With r2SCAN, we obtain for Fe5Pd5Pt2 (C2/m) a shortest Fe–Fe distance of 2.46 Å, a d_NN(Fe–Pt) of 2.51 Å and a d_NN(Fe–Pd) of 2.57 Å.
With r2SCAN, we obtain for Y4Ni2Ru (C2/m, monoclinic) a shortest Ni–Ni distance of 2.42 Å and a d_NN(Y–Ru) of 2.72 Å.
With r2SCAN, we obtain for RuRhPt2 (I-4m2, tetragonal) a d_NN(Rh–Pt) of 2.72 Å and a d_NN(Ru–Pt) of 2.72 Å.
With r2SCAN, we obtain for Ag3InF6 (P21/c, monoclinic) a d_NN(In–F) of 2.08 Å and a d_NN(Ag–F) of 2.40 Å.
Calculations on Ti5ZnGa4 (P4/mmm, tetragonal) with r2SCAN yield a d_NN(Ti–Zn) of 2.78 Å, a shortest Ga–Ga distance of 2.80 Å and a d_NN(Ti–Ga) of 2.80 Å.
Calculations on Rb3Sc3PaS8 (R-3m) with r²SCAN+rVV10 yield a d_NN(Sc–S) of 2.61 Å, a d_NN(Pa–S) of 2.72 Å and a d_NN(Rb–S) of 3.30 Å.
With r²SCAN+rVV10, we obtain for Ba2BiGeS5 (Cmc21, orthorhombic) a d_NN(Ge–S) of 2.26 Å, a d_NN(Bi–S) of 2.58 Å and a d_NN(Ba–S) of 3.17 Å.
Calculations on BiCuF6 (Fm-3m, cubic) with r2SCAN yield a d_NN(Cu–F) of 1.90 Å and a d_NN(Bi–F) of 2.21 Å.